Computed values

Calculations on AgLiSn2Br6 [R3] with DFT-PBEsol yield a θ_D from the mean sound velocity of 102.0 K. With DFT-PBEsol, we obtain for Au2In5Sn3 [P1] a θ_D from the mean sound velocity of 151.7 K. With MACE-MPA-0 (machine-learned potential), we obtain for BaCaSnP2 [Cmc21] a θ_D from the mean sound velocity of 236.6 K. Calculations on CaTiNi2 [P4/mmm] with DFT-PBEsol yield a θ_D from the mean sound velocity of 364.2 K. With PET-OMat-S (machine-learned potential), we obtain for AgBSe2 [C2/m] a θ_D from the mean sound velocity of 195.1 K. Calculations on Sr2InBiO6 [C2/m] with DFT-PBEsol yield a θ_D from the mean sound velocity of 376.0 K. Calculations on C2NbMo3 [P-3m1] with PET-MAD-S 1.6 (machine-learned potential) yield a θ_D from the mean sound velocity of 489.4 K. With DFT-r2SCAN, we obtain for ScZrGa [I4mm] a θ_D from the mean sound velocity of 337.6 K.